{"formula": "ZrTi₃Ta₄Si₄", "sg": "I4mm", "xc": "PBEsol+DMFT", "electronic heat capacity coefficient γ [mJ/(mol K²)]": 19.07}
{"formula": "Co₂HfGe₂", "sg": "I4/mmm", "xc": "PBEsol+DMFT", "electronic heat capacity coefficient γ [mJ/(mol K²)]": 9.955}